DFT results

Calculations on NaLiMg2As2 [P4/nmm] with r2SCAN+rVV10 yield a theoretical band-gap energy of 1.9 eV.